Calculated properties

| crystal | space group | case | experiment | method | result |
|---|---|---|---|---|---|
| AlSc2 | P6_3/mmc | - | - | DFT-PBEsol | frequency of the lowest Γ-point optical mode (negative values denote imaginary frequencies) 91.04 cm-1 |
| Ga2Al2La | P-3m1 | - | - | PET-OMat-S (machine-learned potential) | frequency of the lowest Γ-point optical mode (negative values denote imaginary frequencies) 52.48 cm-1 |
| Al3CuPtCo | P4mm | - | - | PET-OMat-S (machine-learned potential) | frequency of the lowest Γ-point optical mode (negative values denote imaginary frequencies) 79.83 cm-1 |
| B1 NbC | - | +1.6% biaxial strain in the (111) plane, other dimensions held | - | MEAM (force field) | frequency of the lowest Γ-point optical mode (negative values denote imaginary frequencies) 515.6 cm-1 |
| Al3CuCo | P3m1 | - | - | DFT-PBEsol | frequency of the lowest Γ-point optical mode (negative values denote imaginary frequencies) 182.8 cm-1; phonon-limited in-plane resistivity ρ_ab at 300 K 5.764 uOhm cm; phonon-limited electrical resistivity ρ_c at 300 K 9.331 uOhm cm; electron-phonon coupling constant λ 0.134; conduction-electron mean free path at 300 K 25.25 nm |
| hcp Re | P63/mmc | -1.5% biaxial strain in the (10-10) plane | - | PET-MAD-S 1.6 (machine-learned potential) | frequency of the lowest Γ-point optical mode (negative values denote imaginary frequencies) 118.3 cm-1 |
| Al3RhCo | P3m1 | - | - | MACE-MPA-0 (machine-learned potential) | frequency of the lowest Γ-point optical mode (negative values denote imaginary frequencies) 168.1 cm-1 |
| CuAu-ordered GaAlN2 | - | +1% biaxial strain in the (001) plane | - | PET-MAD-S 1.6+D3(BJ) (machine-learned potential) | frequency of the lowest Γ-point optical mode (negative values denote imaginary frequencies) 266.8 cm-1 |
| wurtzite CdS | P6_3mc | - | thermal conductivity = 0.16 W/(cm K) (wurtzite, 298 K), thermal conductivity = 14 W/(m K) (greenockite, in the basal plane), thermal conductivity = 20 W/(m K) (along c, 300 K) | DFT-PBEsol | frequency of the lowest Γ-point optical mode (negative values denote imaginary frequencies) 41.41 cm-1; average lattice thermal conductivity at 300 K 14.07 W/m-K; lattice contribution to the thermal conductivity normal to the c axis at 300 K 13.88 W/m-K; lattice contribution to the c-axis thermal conductivity at 300 K 14.44 W/m-K; average κ_L at 300 K (isotopically pure) 14.82 W/m-K |
| B2 AgMg | - | +4.5% biaxial strain in the (001) plane, other dimensions held | unstrained AgMg (Pm-3m): resistivity = 4.873 μΩ cm | DFT-PBEsol | frequency of the lowest Γ-point optical mode (negative values denote imaginary frequencies) 171.5 cm-1; phonon-limited in-plane resistivity ρ_ab at 300 K 5.344 uOhm cm; phonon-limited electrical resistivity ρ_c at 300 K 5.334 uOhm cm; electron-phonon coupling constant λ 0.319; conduction-electron mean free path at 300 K 18.70 nm |
| tetragonal rutile SnO2 | - | - | - | rigid-ion Morse (force field) | frequency of the lowest Γ-point optical mode (negative values denote imaginary frequencies) 171.3 cm-1 |
| B2 ZnCu | - | +2% biaxial strain in the (111) plane | - | MACE-MPA-0 (machine-learned potential) | frequency of the lowest Γ-point optical mode (negative values denote imaginary frequencies) 164.2 cm-1 |
| TaZr2SbN4 | P-6m2 | - | - | DFT-r2SCAN | frequency of the lowest Γ-point optical mode (negative values denote imaginary frequencies) -78.22 cm-1 |
| ZrVC2 | R3m | - | - | DFT-PBEsol | frequency of the lowest Γ-point optical mode (negative values denote imaginary frequencies) 139.5 cm-1 |
| AlGa2P2Sb | Cm | - | - | PET-OMat-S+D3(BJ) (machine-learned potential) | frequency of the lowest Γ-point optical mode (negative values denote imaginary frequencies) 69.82 cm-1 |
| hcp Os | - | - | resistivity = 9.09 μΩ cm (273 K, electrical conductivity), resistivity = 9.5 μΩ cm (hexagonal, 298 K), electron–phonon coupling constant = 0.39 (empirical, from tunnelling, Tc and specific heat) | DFT-PBEsol | frequency of the lowest Γ-point optical mode (negative values denote imaginary frequencies) 168.6 cm-1; phonon-limited in-plane resistivity ρ_ab at 300 K 8.040 uOhm cm; phonon-limited electrical resistivity ρ_c at 300 K 5.384 uOhm cm; electron-phonon coupling constant λ 0.412; conduction-electron mean free path at 300 K 8.689 nm |
| Zr3MoN4 | P-6m2 | - | - | DFT-PBEsol | frequency of the lowest Γ-point optical mode (negative values denote imaginary frequencies) 36.78 cm-1; phonon-limited in-plane resistivity ρ_ab at 300 K 129.2 uOhm cm; phonon-limited electrical resistivity ρ_c at 300 K 92.54 uOhm cm; electron-phonon coupling constant λ 1.634; conduction-electron mean free path at 300 K 1.746 nm |
| TiMoN | I-4m2 | - | - | PET-OMAD-S (machine-learned potential) | frequency of the lowest Γ-point optical mode (negative values denote imaginary frequencies) 185.3 cm-1 |
| rhombohedral GeTe | - | +3% biaxial strain in the (11-20) plane | - | DFT (LDA) | frequency of the lowest Γ-point optical mode (negative values denote imaginary frequencies) 74.16 cm-1 |
| Al2GaAsP2 | P3m1 | - | - | DFT-PBEsol | frequency of the lowest Γ-point optical mode (negative values denote imaginary frequencies) 67.06 cm-1; mean high-frequency relative permittivity 9.578; average lattice thermal conductivity at 300 K 38.88 W/m-K; lattice contribution to the thermal conductivity normal to the c axis at 300 K 43.79 W/m-K; lattice contribution to the c-axis thermal conductivity at 300 K 29.07 W/m-K; average κ_L at 300 K (isotopically pure) 39.43 W/m-K |
| δ-HfN | - | +1% biaxial strain in the (001) plane | - | SevenNet-0 (machine-learned potential) | frequency of the lowest Γ-point optical mode (negative values denote imaginary frequencies) 327.8 cm-1 |
| VNa3Se4 | I-43m | - | - | DFT-PBEsol | frequency of the lowest Γ-point optical mode (negative values denote imaginary frequencies) 77.25 cm-1 |
| 3R-AlCuO2 | - | +0.5% biaxial strain in the (0001) plane | unstrained AlCuO2 (delafossite, R-3m): thermal conductivity = 3.5 W/(m K) (298 K) | DFT-PBEsol | frequency of the lowest Γ-point optical mode (negative values denote imaginary frequencies) 154.2 cm-1; average lattice thermal conductivity at 300 K 56.84 W/m-K; lattice contribution to the thermal conductivity normal to the c axis at 300 K 50.63 W/m-K; average κ_L at 300 K (isotopically pure) 57.66 W/m-K |
| K2Pt | Fm-3m | - | - | DFT-PBEsol | frequency of the lowest Γ-point optical mode (negative values denote imaginary frequencies) 94.32 cm-1; average lattice thermal conductivity at 300 K 1.993 W/m-K; average κ_L at 300 K (isotopically pure) 2.000 W/m-K |
| ZnCdS2 | P-4m2 | +2.4% biaxial strain in the (001) plane, other dimensions held | - | DFT-PBEsol | frequency of the lowest Γ-point optical mode (negative values denote imaginary frequencies) 71.69 cm-1 |
| AlBNAs | R3m | - | - | PET-OMAD-S+D3(BJ) (machine-learned potential) | frequency of the lowest Γ-point optical mode (negative values denote imaginary frequencies) 149.9 cm-1 |
| antifluorite SnMg2 | Fm-3m | at 3 GPa | - | revPBE | frequency of the lowest Γ-point optical mode (negative values denote imaginary frequencies) 215.8 cm-1 |
| BAl2As2Sb | I-4m2 | - | - | PET-OMAD-S+D3(BJ) (machine-learned potential) | frequency of the lowest Γ-point optical mode (negative values denote imaginary frequencies) 62.63 cm-1 |
| MgGeO2 | R-3m | - | - | LDA+U | frequency of the lowest Γ-point optical mode (negative values denote imaginary frequencies) -93.78 cm-1; mean high-frequency relative permittivity 6.425; long-wavelength refractive index n_∞ averaged over polarisation directions 2.535 |
| hcp Ag | P6_3/mmc | +1% biaxial strain in the (0001) plane, other dimensions held | unstrained Ag (Fm-3m): resistivity = 1.6 μΩ cm (300 K), resistivity = 1.59 μΩ cm (bulk), electron–phonon coupling constant = 0.1 (point-contact (transport-like) lambda, free-electron model, point-contact spectroscopy) | DFT-PBEsol | frequency of the lowest Γ-point optical mode (negative values denote imaginary frequencies) 72.34 cm-1; phonon-limited in-plane resistivity ρ_ab at 300 K 2.215 uOhm cm; phonon-limited electrical resistivity ρ_c at 300 K 2.050 uOhm cm; electron-phonon coupling constant λ 0.152; conduction-electron mean free path at 300 K 40.85 nm |
| InBPSb | R3m | - | - | r2SCAN+rVV10 | frequency of the lowest Γ-point optical mode (negative values denote imaginary frequencies) 66.21 cm-1 |
| Al2SbAs | P-4m2 | - | - | DFT-PBE | frequency of the lowest Γ-point optical mode (negative values denote imaginary frequencies) 79.24 cm-1 |